First-principles data

compound  space group  functional  result
Pt2Al  No. 62  GGA-PBEsol  cell volume 173.2 Å³; number of atoms in the cell 12; volume per atom 14.44 Å³
Ga3P2As  No. 119  PET-OMAD-S (machine-learned potential)  cell volume 251.2 Å³; number of formula units Z 2
ordered PbS0.5Se0.5  No. 166  PET-OMAD-S (machine-learned potential)  cell volume (hexagonal axes) 324.7 Å³; number of atoms in the cell 12
ZrTiS6  No. 6  SevenNet-0+D3(BJ) (machine-learned potential)  cell volume 151.1 Å³; number of formula units Z 1
Zr2NbVO8F2  No. 8  GGA-PBEsol  cell volume (28 atoms) 393.0 Å³; volume per atom 14.03 Å³
CsCl-type NpAs  Pm-3m  mBEEF  cell volume (2 atoms) 40.68 Å³
LiLaO2  No. 14  r²SCAN  cell volume 209.4 Å³; number of formula units Z 4; volume per atom 13.09 Å³
BaFBr  P-6m2  PET-OMAD-S (machine-learned potential)  cell volume 78.21 Å³; number of formula units Z 1